Ba$_3$La$_2$Sb$_4$ (P$\bar{1}$)
functional: PET-MAD, harmonic, on a structure that the potential relaxed and DFT didn't
first phononic band gap edge ratio from a machine-learned interatomic potential (upper/lower, 1 when there is no gap): 1
MLIP zero-point energy E$_{ZPE}$: 16.0 meV/atom
MLIP vibrational entropy S$_{vib}$ at 298 K: 439.2 J/(mol K)